First-principles data

r2SCAN+rVV10 predicts that SnNaKBr₆ (space group No. 163) has a mean Bader charge (K) of 0.86 e, a mean Bader charge (Na) of 0.87 e, a mean Bader charge (Sn) of 1.82 e and a mean Bader charge (Br) of -0.59 e.
r²SCAN gives MnRb₂CsH₆ (space group No. 225) a mean Bader charge (Cs) of 0.74 e, a mean Bader charge (Rb) of 0.80 e, a mean Bader charge (Mn) of 1.02 e and a mean Bader charge (H) of -0.56 e.
r²SCAN gives Al₂GaAu₄Y (space group No. 166) a mean Bader charge (Y) of 1.87 e, a mean Bader charge (Au) of -1.50 e, a mean Bader charge (Ga) of 0.53 e and a mean Bader charge (Al) of 1.80 e.
r²SCAN gives InNaS₂ (space group No. 166) a mean Bader charge (Na) of 0.86 e, a mean Bader charge (In) of 1.46 e and a mean Bader charge (S) of -1.16 e.
r²SCAN gives Pt₂RhW (space group No. 119) a mean Bader charge (W) of 1.30 e, a mean Bader charge (Rh) of -0.16 e and a mean Bader charge (Pt) of -0.57 e.
r²SCAN gives Pd₃SbAs (space group No. 12) a mean Bader charge (Pd) of -0.19 e, a mean Bader charge (Sb) of 0.51 e and a mean Bader charge (As) of 0.07 e.
r²SCAN predicts that Ag₅As (space group No. 38) has a mean Bader charge (Ag) of 0.05 e and a mean Bader charge (As) of -0.23 e.
r²SCAN gives CuNi₄Ti (space group No. 216) a mean Bader charge (Ti) of 1.54 e, a mean Bader charge (Ni) of -0.37 e and a mean Bader charge (Cu) of -0.06 e.
r²SCAN predicts that In₂Au₃Ag₂ (space group No. 12) has a mean Bader charge (Ag) of 0.09 e, a mean Bader charge (Au) of -0.48 e and a mean Bader charge (In) of 0.63 e.
r2SCAN+U gives Cs2Cu2IrO6 (space group R-3m) a mean Bader charge (Cs) of 0.87 e, a mean Bader charge (Cu) of 0.93 e, a mean Bader charge (Ir) of 2.35 e and a mean Bader charge (O) of -0.99 e.
r²SCAN gives Ta₂AcRb₂O₇ (space group No. 139) a mean Bader charge (Rb) of 0.85 e, a mean Bader charge (Ac) of 2.28 e, a mean Bader charge (Ta) of 2.76 e and a mean Bader charge (O) of -1.36 e.
r²SCAN gives Pt₇CaSr₂Si₂ (space group No. 166) a mean Bader charge (Sr) of 1.38 e, a mean Bader charge (Ca) of 1.47 e, a mean Bader charge (Pt) of -1.04 e and a mean Bader charge (Si) of 1.52 e.
r²SCAN gives Sr3Al3Ge2SbO14 (space group P321) a mean Bader charge (Sr) of 1.68 e, a mean Bader charge (Al) of 2.57 e, a mean Bader charge (Ge) of 2.43 e, a mean Bader charge (Sb) of 3.11 e and a mean Bader charge (O) of -1.48 e.
r2SCAN+rVV10 gives AsTe2 (space group P-3m1) a mean Bader charge (As) of 0.04 e and a mean Bader charge (Te) of -0.02 e.
r2SCAN+rVV10 gives C₈H₁₂ClNO₆ (space group No. 2) a mean Bader charge (C) of 0.16 e, a mean Bader charge (H) of 0.26 e, a mean Bader charge (O) of -1.11 e, a mean Bader charge (N) of -1.12 e and a mean Bader charge (Cl) of 3.32 e.
r²SCAN gives Y₄La₄Ca (space group No. 2) a mean Bader charge (Ca) of 1.00 e, a mean Bader charge (La) of -0.10 e and a mean Bader charge (Y) of -0.15 e.